DFT results

Crystal & Symmetry & System & Theory & Remark & Result \\
\hline
TiEu$_2$O$_5$ & Pnma, No. 62 & absolute temperature 300 K & r2SCAN & - & lattice thermal conductivity along the a axis within a single 100 nm grain 2.7 W/mK; phonon thermal conductivity in the b direction inside one 100 nm grain 5.8 W/mK; κ$_L$ along c in a single 100 nm grain 2.2 W/mK \\
NbAg$_3$Se$_2$S$_2$ & Cmm2, No. 35 & absolute temperature 300 K & r²SCAN+rVV10 & - & lattice thermal conductivity along the a axis within a single 100 nm grain 1.0 W/mK; phonon thermal conductivity in the b direction inside one 100 nm grain 1.1 W/mK; κ$_L$ along c in a single 100 nm grain 1.0 W/mK \\
Mg$_3$Se$_2$S & Cc, No. 9 & absolute temperature 300 K & r²SCAN+rVV10 & - & lattice thermal conductivity along the a axis within a single 100 nm grain 6.1 W/mK; phonon thermal conductivity in the b direction inside one 100 nm grain 5.3 W/mK; κ$_L$ along c in a single 100 nm grain 6.3 W/mK \\
tetragonal bismuth oxyiodide & P4/nmm, No. 129 & absolute temperature 300 K & r²SCAN+rVV10 & - & lattice thermal conductivity along the a axis within a single 100 nm grain 2.9 W/mK; phonon thermal conductivity in the b direction inside one 100 nm grain 2.9 W/mK; κ$_L$ along c in a single 100 nm grain 0.39 W/mK \\
MgMnSe2 & P-4m2 & at 300 K & r²SCAN+rVV10 & - & lattice thermal conductivity along the a axis within a single 100 nm grain 6.2 W/mK; phonon thermal conductivity in the b direction inside one 100 nm grain 6.2 W/mK; κ$_L$ along c in a single 100 nm grain 5.6 W/mK \\
2H-silver gallium oxide & P6$_3$/mmc, No. 194 & absolute temperature 300 K & r2SCAN & - & lattice thermal conductivity along the a axis within a single 100 nm grain 15 W/mK; phonon thermal conductivity in the b direction inside one 100 nm grain 15 W/mK; κ$_L$ along c in a single 100 nm grain 15 W/mK \\
Ga$_2$Ca$_3$P$_4$ & Pnnm, No. 58 & absolute temperature 300 K & r2SCAN & - & lattice thermal conductivity along the a axis within a single 100 nm grain 1.6 W/mK; phonon thermal conductivity in the b direction inside one 100 nm grain 1.8 W/mK; κ$_L$ along c in a single 100 nm grain 4.0 W/mK \\
InGeO$_3$ & P$\bar{3}$1m, No. 162 & absolute temperature 300 K & r2SCAN & - & lattice thermal conductivity along the a axis within a single 100 nm grain 9.3 W/mK; phonon thermal conductivity in the b direction inside one 100 nm grain 9.3 W/mK; κ$_L$ along c in a single 100 nm grain 4.9 W/mK \\
CoSi(BO3)2 & R-3 & at 600 K & r²SCAN+U & - & lattice thermal conductivity along the a axis within a single 100 nm grain 8.8 W/mK; phonon thermal conductivity in the b direction inside one 100 nm grain 8.8 W/mK; κ$_L$ along c in a single 100 nm grain 5.3 W/mK \\
Ba2CaP2 & P21/c & at 600 K & r²SCAN+rVV10 & - & lattice thermal conductivity along the a axis within a single 100 nm grain 0.50 W/mK; phonon thermal conductivity in the b direction inside one 100 nm grain 0.61 W/mK; κ$_L$ along c in a single 100 nm grain 0.58 W/mK \\
Ga$_2$Cu$_2$Se$_3$S & C2, No. 5 & absolute temperature 300 K & r2SCAN & - & lattice thermal conductivity along the a axis within a single 100 nm grain 3.0 W/mK; phonon thermal conductivity in the b direction inside one 100 nm grain 3.0 W/mK; κ$_L$ along c in a single 100 nm grain 2.8 W/mK \\
β-vanadyl phosphate & Pnma, No. 62 & absolute temperature 600 K & r2SCAN & - & lattice thermal conductivity along the a axis within a single 100 nm grain 1.6 W/mK; phonon thermal conductivity in the b direction inside one 100 nm grain 4.3 W/mK; κ$_L$ along c in a single 100 nm grain 1.8 W/mK \\
BaCaZnAs2 & Cmc21 & at 600 K & r²SCAN+rVV10 & - & lattice thermal conductivity along the a axis within a single 100 nm grain 1.3 W/mK; phonon thermal conductivity in the b direction inside one 100 nm grain 0.78 W/mK; κ$_L$ along c in a single 100 nm grain 0.87 W/mK \\
BeP2 & P21/c & at 600 K & r2SCAN & - & lattice thermal conductivity along the a axis within a single 100 nm grain 9.2 W/mK; phonon thermal conductivity in the b direction inside one 100 nm grain 12 W/mK; κ$_L$ along c in a single 100 nm grain 18 W/mK \\
CuSr$_2$O$_2$I$_2$ & I4/mmm, No. 139 & absolute temperature 300 K & r²SCAN+rVV10 & - & lattice thermal conductivity along the a axis within a single 100 nm grain 3.5 W/mK; phonon thermal conductivity in the b direction inside one 100 nm grain 3.5 W/mK; κ$_L$ along c in a single 100 nm grain 0.37 W/mK \\
La3MnAlS7 & P63 & at 300 K & r2SCAN & - & lattice thermal conductivity along the a axis within a single 100 nm grain 1.1 W/mK; phonon thermal conductivity in the b direction inside one 100 nm grain 1.1 W/mK; κ$_L$ along c in a single 100 nm grain 1.6 W/mK \\
PdZnTeO$_6$ & P$\bar{3}$1c, No. 163 & absolute temperature 600 K & r2SCAN & - & lattice thermal conductivity along the a axis within a single 100 nm grain 4.0 W/mK; phonon thermal conductivity in the b direction inside one 100 nm grain 4.0 W/mK; κ$_L$ along c in a single 100 nm grain 2.3 W/mK \\
Pd$_2$AgS$_3$ & P$\bar{3}$m1, No. 164 & absolute temperature 300 K & r2SCAN & - & lattice thermal conductivity along the a axis within a single 100 nm grain 1.8 W/mK; phonon thermal conductivity in the b direction inside one 100 nm grain 1.8 W/mK; κ$_L$ along c in a single 100 nm grain 0.63 W/mK \\
CuSrBaO$_3$ & C2/m, No. 12 & absolute temperature 300 K & r2SCAN & - & lattice thermal conductivity along the a axis within a single 100 nm grain 3.2 W/mK; phonon thermal conductivity in the b direction inside one 100 nm grain 4.5 W/mK; κ$_L$ along c in a single 100 nm grain 3.0 W/mK \\
rubidium vanadyl phosphate (RbVO(PO$_4$)) & P2$_1$2$_1$2$_1$, No. 19 & absolute temperature 600 K & r²SCAN+U & - & phonon thermal conductivity in the b direction inside one 100 nm grain 0.86 W/mK; κ$_L$ along c in a single 100 nm grain 0.84 W/mK \\
NaCa2IO6 & P21/c & at 600 K & r2SCAN & - & lattice thermal conductivity along the a axis within a single 100 nm grain 1.5 W/mK; phonon thermal conductivity in the b direction inside one 100 nm grain 1.5 W/mK; κ$_L$ along c in a single 100 nm grain 1.3 W/mK \\
silicon (Si) & C2/m, No. 12 & absolute temperature 300 K & r2SCAN & - & lattice thermal conductivity along the a axis within a single 100 nm grain 14 W/mK; phonon thermal conductivity in the b direction inside one 100 nm grain 32 W/mK; κ$_L$ along c in a single 100 nm grain 18 W/mK \\
zinc monoarsenide (ZnAs) & P$\bar{1}$, No. 2 & absolute temperature 300 K & r2SCAN & metallic, and in good metals electrons carry most of the heat; the lattice part leaves out scattering by electrons, so may be too high & lattice thermal conductivity along the a axis within a single 100 nm grain 3.7 W/mK; phonon thermal conductivity in the b direction inside one 100 nm grain 3.2 W/mK; κ$_L$ along c in a single 100 nm grain 1.8 W/mK \\
Ba2TaN3 & C2/c & at 300 K & r2SCAN & - & lattice thermal conductivity along the a axis within a single 100 nm grain 1.8 W/mK; phonon thermal conductivity in the b direction inside one 100 nm grain 1.2 W/mK; κ$_L$ along c in a single 100 nm grain 1.3 W/mK \\